Computed values

formula & space group & theory & remark & result \\
\hline
GaNiAu2 & No. 123 & HSE06 & - & cell volume 60.12 Å³; number of formula units Z 1; volume per atom 15.03 Å³ \\
GaCoMo4Se7S & No. 160 & r2SCAN & - & unit cell volume (hexagonal axes) 844.0 Å³; number of atoms in the cell 42 \\
GaInSb2 & No. 156 & LDA & - & cell volume V 124.2 Å³; number of formula units Z 1 \\
KSbS2 & No. 13 & PBEsol & - & unit cell volume (8 atoms) 205.6 Å³; volume per atom 25.70 Å³ \\
Bi4GaZn3Y & No. 6 & r2SCAN+rVV10 & - & unit cell volume (Z = 8) 1842 Å³; volume per atom 25.59 Å³ \\
Rb3CrI5Cl & Pm & r2SCAN+rVV10 & - & unit cell volume 401.6 Å³; number of formula units Z 1 \\
W2ZrSi6 & No. 21 & WC & - & unit cell volume (18 atoms) 256.9 Å³ \\
VAgRb2Cl6 & No. 164 & HSE06 & - & cell volume (10 atoms) 295.8 Å³ \\
SiGe & No. 166 & LAK & - & unit-cell volume (hexagonal axes) 265.7 Å³; number of formula units Z 6 \\
Ir3Hf3GeSi2 & No. 189 & r2SCAN & - & unit cell volume 143.5 Å³; number of atoms in the cell 9 \\
Pt5Cr & No. 189 & PBEsol & - & unit cell volume 88.17 Å³; number of atoms in the cell 6 \\
GaZnNaF6 & No. 7 & r2SCAN & - & conventional cell volume (18 atoms) 217.8 Å³ \\
C6H10N2O4 & No. 72 & MACE-MPA-0+D3(BJ) (machine-learned potential) & - & conventional cell volume (88 atoms) 737.3 Å³ \\
Sn2PbCaO6 & No. 26 & HSE06 & - & unit cell volume (Z = 2) 258.4 Å³ \\
C7H6MnN4O2 & No. 14 & r2SCAN+rVV10 & - & cell volume V (80 atoms) 760.0 Å³; volume per atom 9.500 Å³ \\
ZnRu4Nb3 & No. 166 & r2SCAN & - & conventional cell volume (hexagonal axes) 363.1 Å³; number of atoms in the cell 24 \\
C5H4N2O3S2 & No. 2 & r2SCAN+rVV10 & - & volume of the conventional unit cell 340.4 Å³; number of atoms in the cell 32 \\
PtSrSe2 & No. 148 & r2SCAN & - & unit-cell volume (hexagonal axes, 72 atoms) 1814 Å³; volume per atom 25.19 Å³ \\
RbBH8O7 & No. 2 & PBE+D3(BJ) & - & cell volume 336.3 Å³; number of formula units Z 2 \\
Na4LiIO6 & C2/m & r2SCAN & - & cell volume V (Z = 2) 280.1 Å³ \\
Ru5CoPd3Pt & Pmm2 & MACE-MPA-0 (machine-learned potential) & - & volume of the unit cell (10 atoms) 141.3 Å³ \\
CoFe2 & No. 164 & r2SCAN & - & unit cell volume (6 atoms) 68.52 Å³; volume per atom 11.42 Å³ \\
Zr2B2C & No. 194 & r2SCAN & - & unit cell volume (10 atoms) 114.2 Å³ \\
Bi5O2S5 & No. 12 & r2SCAN & - & unit cell volume 551.3 Å³; number of formula units Z 2; volume per atom 22.97 Å³ \\
MoW2VSi8 & No. 123 & HSE06 & - & volume of the conventional unit cell 157.3 Å³; number of atoms in the cell 12 \\
PtAgBr5 & No. 2 & r2SCAN+rVV10 & - & cell volume 381.2 Å³; number of atoms in the cell 14 \\
nickel (Ni) & No. 229 & r2SCAN & - & volume of the unit cell (2 atoms) 21.17 Å³ \\
In3VTi4 & No. 139 & HSE06 & - & unit-cell volume 283.7 Å³; number of atoms in the cell 16 \\
MnCo3Y4O14 & No. 166 & r2SCAN+U & - & unit-cell volume (hexagonal axes) 717.4 Å³; number of atoms in the cell 66 \\
Y2MoO7 & P-1 & r2SCAN+rVV10 & - & volume of the unit cell (80 atoms) 1062 Å³; volume per atom 13.28 Å³ \\
Bi4IrCo3Ti4 & No. 215 & LDA+U & - & cell volume V (12 atoms) 210.5 Å³ \\
spinel manganese thiochromite & - & PBEsol & not the ground state & cell volume 989.6 Å³; number of atoms in the cell 56 \\